First-principles data

Q: What does r2SCAN give for the SiGe(001)/Ni2Si interface?
A: The γ_int is 1.24 J/m^2.

Task: estimate the r²SCAN+rVV10 shifted to the HSE06 gap result for C11H19NO8 [P21].
Answer: static refractive index n(0) 1.62, high-frequency dielectric constant ε_∞ 2.62, real refractive index (589 nm) 1.64, Δn (long-wavelength limit) 0.029, optical anisotropy Δn (589 nm) 0.041 and Abbe's number 36

Q: What does r²SCAN+rVV10 give for Bi8Se9 [R-3m]?
A: The one-dimensional rms displacement of Bi atoms at 0 K is 0.038 Å and the one-dimensional rms displacement of Se atoms at 0 K is 0.045 Å.

Q: What does r2SCAN give for BaCu6Te6S [P2, monoclinic]?
A: The shear modulus is 26.7 GPa, the Young's modulus E is 68.8 GPa, the Poisson coefficient is 0.29, the mass density is 6.56 g/cc, the bulk modulus (K) is 54.4 GPa and the universal anisotropy factor A_U is 0.17.

Task: estimate the r2SCAN result for YAgAs2 [P4/nmm, tetragonal].
Answer: reflectance dip wavelength 400 nm and R_min at the reflectivity dip 37 %

Task: estimate the r²SCAN + SOC result for laffittite (AgHgAsS3).
Answer: σ/τ (undoped, best-conducting axis, 900 K) 0.0011 ×10¹⁸ per Ω m s, σ/τ (no doping, second principal direction, T = 900 K) 0.00082 ×10¹⁸ per Ω m s and lowest principal conductivity over scattering time at 900 K without doping 0.00054 ×10¹⁸ per Ω m s

Q: What does r2SCAN give for Co3Ir5 [C2/c]?
A: The Drude plasma energy ħΩ_p is 3.87 eV, the rms Fermi velocity ⟨v_F²⟩^(1/2) is 2.92 ×10⁵ m/s, the resistivity–mean free path product (ρλ) is 10.5 ×10⁻¹⁶ Ω m², the minimum plasma frequency is 3.43 eV, the maximum Drude plasma frequency is 4.31 eV and the resistivity × MFP along the best axis is 8.41 ×10⁻¹⁶ Ω m².

Q: What does Boltzmann equation in r²SCAN give for BaNiO3 [Pnma] (temperature: 300)?
A: The average lattice thermal conductivity at 300 K from the Boltzmann transport equation with r2SCAN is 15.49 W/(m K), the minimum over directions of the r2SCAN lattice thermal conductivity (LTC) at 300 K is 2.97 W/(m K), the κ_ph anisotropy (most conductive over least conductive direction) at T = 300 K in r2SCAN is 13.6, the mean fractional phonon linewidth ⟨Γ/ω⟩ at T = 300 K from r²SCAN is 1.3 % and the coherence fraction κ_C/(κ_P + κ_C) at 300 K from r2SCAN BTE calculations is 3.15 %.

Q: What does WC give for VPt2Ga [P6_3/mmc, hexagonal] (remark: doubtful: it includes the strain energy of another functional's geometry)?
A: The enthalpy of formation is -0.4 eV per atom.

Q: What does r2SCAN give for Mg3MnRh3 [R-3m, rhombohedral]?
A: The net magnetic moment μ is 0.0 μ_B/atom.

Q: What does r²SCAN + SOC give for Ba4Ga6O12S [I-43m, cubic]?
A: The SOC-induced valence-band spin splitting is 0.00 meV and the spin splitting Δ_CB is 0.00 meV.

Task: estimate the r2SCAN result for Zn4MnS5 [P3m1].
Answer: net magnetic moment μ 0.0 μ_B/atom

Q: What does r²SCAN with HSE06 band edges give for N on O's site in Li3NbO4 [P2/c] (site 4g at 0.27 0.39 0.5, in the growth that favours it most) (remark: further charges may be stable)?
A: The defect formation enthalpy with the Fermi energy at midgap is 1.71 eV.

Task: estimate the r²SCAN+rVV10 result for MgB2O4 [Pbcn].
Answer: mass density 2.73 g/cc, formation energy with respect to competing phases 69 meV atom⁻¹ and cohesive energy per atom 6.41 eV per atom

Task: estimate the r2SCAN result for NiPd12Au6 [R-3, rhombohedral].
Answer: Drude plasma energy ħΩ_p 3.90 eV, rms Fermi velocity ⟨v_F²⟩^(1/2) 3.59 ×10⁵ m/s, resistivity–mean free path product (ρλ) 16.7 ×10⁻¹⁶ Ω m², minimum plasma frequency 3.39 eV, maximum Drude plasma frequency 4.75 eV and resistivity × MFP along the best axis 11.9 ×10⁻¹⁶ Ω m²

Task: estimate the r2SCAN result for TaNb2Sn [P4/mmm].
Answer: D(E_F) with spin-orbit interaction 0.71 per eV per atom

Task: estimate the r²SCAN shifted to the HSE06 gap + SOC result for FrPaO3 [Pm-3m, cubic].
Answer: static refractive index n(0) 2.06, high-frequency dielectric constant ε_∞ 4.26, real refractive index (589 nm) 2.11, Abbe's number 33, optical absorption edge at 1 μm⁻¹ (direct transitions only) 4.60 eV and calculated absorption edge offset above E_g 0.83 eV

Task: estimate the r2SCAN result for CsCuScS3 [Cmcm, orthorhombic].
Answer: normalized first moment of the occupied S 3p projected density of states about E_F -2.39 eV

Q: What does r²SCAN + SOC give for NaTlTiF6 [P312, trigonal]?
A: The SOC-induced valence-band spin splitting is 0.00 meV and the spin splitting Δ_CB is 8 meV.

Q: What does r²SCAN+rVV10 give for Y5SbTe5 [C2/m, monoclinic]?
A: The D(E_F) with spin-orbit interaction is 0.32 per eV per atom.

Q: What does HSE06 give for the point defect Zr_i in BaZrO3 [R-3c, rhombohedral]?
A: The (4+/3+) CTL above the VBM is 3.56 eV, the (4+/3+) CTL below the CBM is 1.15 eV, the (3+/1+) CTL above the VBM is 3.98 eV, the (3+/1+) CTL below the CBM is 0.72 eV, the (1+/0) CTL above the VBM is 4.14 eV and the (1+/0) CTL below the CBM is 0.56 eV.

Task: estimate the HSE06 result for CaPd3Rh4O12 [Im-3, cubic].
Answer: calculated bandgap E_g for a single spin orientation 2.14 eV

Q: What does r²SCAN, of the electrons alone, at long wavelengths give for Ge4SiO4TeSe5 [P-4, tetragonal]?
A: The refraction index is 1.859 and the n_max − n_min is 0.034.

Task: estimate the MACE-MPA-0 (machine-learned potential) result for Y6C3Se2S [C2/m] (at 4.5 GPa).
Answer: lowest zone-centre optic mode frequency (negative when imaginary) 117.8 cm⁻¹